Simulation summary

Calculations on PtPdAgSb [F-43m] with DFT (r2SCAN) yield a lowest optical phonon frequency at Γ (imaginary shown as negative) of 94.24 1/cm. Calculations on Na3AuO3 [P42/mnm] with DFT (r2SCAN) yield a ⟨V_Bader⟩(Na) of 8.8 Å3, a ⟨V_Bader⟩(Au) of 23.8 Å3 and a ⟨V_Bader⟩(O) of 16.2 Å3.